formula, symmetry, theory, result
Ga2InO6Sc, Cm, PBE, unit cell volume 250.8 Å³; number of atoms in the cell 20
ZnHg2Se3, Cm, r2SCAN, unit cell volume (Z = 2) 325.6 Å³
CsORb, F-43m, SevenNet-l3i5 (machine-learned potential), conventional cell volume (Z = 4) 352.9 Å³
Mg2ZnZr2, I4/mmm, r²SCAN+rVV10+SOC, unit cell volume (10 atoms) 204.1 Å³